Task: estimate the r2SCAN result for Br<sub>5</sub>Cs<sub>3</sub>Li<sub>2</sub> in Imm2, #44.
Answer: unit cell volume 686.0 Å³, number of formula units Z 2 and volume per atom 34.30 Å³

Task: estimate the HSE06 result for LaWN3 in R3c.
Answer: unit cell volume (hexagonal axes) 384.9 Å³ and number of formula units Z 6

Q: What does PBEsol give for BaSi (barium monosilicide) in Cmcm, #63?
A: The unit cell volume is 240.3 Å³, the number of atoms in the cell is 8 and the volume per atom is 30.03 Å³.

Q: What does r2SCAN give for Ga<sub>2</sub>Np in P6/mmm, #191?
A: The unit cell volume is 65.22 Å³ and the number of formula units Z is 1.

Q: What does r2SCAN give for Ba<sub>2</sub>IrO<sub>6</sub>Pa in Fm-3m, #225?
A: The unit cell volume (Z = 4) is 599.2 Å³.

Q: What does r2SCAN give for CSi7 in Pm?
A: The unit cell volume (Z = 1) is 138.4 Å³ and the volume per atom is 17.30 Å³.

Task: estimate the r2SCAN+rVV10 result for SiTc<sub>3</sub>Y<sub>2</sub> in P6<sub>3</sub>/mmc, #194.
Answer: unit cell volume 213.4 Å³, number of formula units Z 2 and volume per atom 17.78 Å³

Q: What does r2SCAN+rVV10 give for Cr<sub>2</sub>NiS<sub>2</sub>Se<sub>2</sub> in C2/m, #12?
A: The unit cell volume (Z = 2) is 241.1 Å³.

Task: estimate the MACE-MPA-0 (machine-learned potential) result for SnSi3 in R-3m.
Answer: unit cell volume (hexagonal axes) 571.9 Å³ and number of formula units Z 6

Q: What does PBEsol give for In<sub>2</sub>Mg<sub>3</sub>Ru<sub>2</sub> in R-3m, #166?
A: The unit cell volume (hexagonal axes, Z = 3) is 373.1 Å³ and the volume per atom is 17.77 Å³.

Q: What does PBEsol give for Mn<sub>3</sub>Pt in P-4m2, #115?
A: The unit cell volume is 50.39 Å³ and the number of formula units Z is 1.

Q: What does r2SCAN give for AuHf<sub>23</sub>N<sub>12</sub> in Pmm2, #25?
A: The unit cell volume is 555.5 Å³ and the number of formula units Z is 1.

Task: estimate the r2SCAN result for Ni<sub>2</sub>P (dinickel phosphide) in P-62m, #189.
Answer: unit cell volume 97.92 Å³ and number of formula units Z 3

Q: What does LDA give for MgAl2Se4 in R-3m?
A: The unit cell volume (hexagonal axes) is 491.4 Å³ and the number of formula units Z is 3.

Task: estimate the r2SCAN result for YScZn6 in P4/mmm.
Answer: unit cell volume (Z = 1) 133.5 Å³

Task: estimate the r2SCAN+rVV10 result for KLiNp<sub>2</sub>Te<sub>4</sub> in Cmcm, #63.
Answer: unit cell volume 1079 Å³, number of formula units Z 4 and volume per atom 33.73 Å³

Task: estimate the PBEsol result for CGe<sub>9</sub>Sn<sub>2</sub> in Cm, #8.
Answer: unit cell volume (48 atoms) 1069 Å³ and volume per atom 22.27 Å³

Task: estimate the MACE-MPA-0 (machine-learned potential) result for PdTaZnZr in P4mm, #99.
Answer: unit cell volume 69.40 Å³, number of formula units Z 1 and volume per atom 17.35 Å³

Task: estimate the r2SCAN result for CdLaScZn in F-43m, #216.
Answer: unit cell volume (16 atoms) 395.1 Å³

Task: estimate the HSE06 result for Ge<sub>2</sub>N<sub>2</sub>O in Cmc2<sub>1</sub>, #36.
Answer: unit cell volume 277.9 Å³ and number of atoms in the cell 20

Q: What does r2SCAN give for CsFrSe<sub>2</sub> in I-4m2, #119?
A: The unit cell volume (Z = 2) is 468.2 Å³.

Task: estimate the PBEsol result for Cr<sub>2</sub>Li<sub>3</sub>NaO<sub>8</sub> in C2/m, #12.
Answer: unit cell volume 320.9 Å³ and number of formula units Z 2

Task: estimate the PBE+D3(BJ) result for CuF<sub>2</sub>H<sub>2</sub>Lu in R3m, #160.
Answer: unit cell volume (hexagonal axes, 18 atoms) 234.7 Å³ and volume per atom 13.04 Å³

Q: What does r2SCAN+U give for CaLaMgO<sub>6</sub>Ta in P2<sub>1</sub>, #4?
A: The unit cell volume (20 atoms) is 246.6 Å³.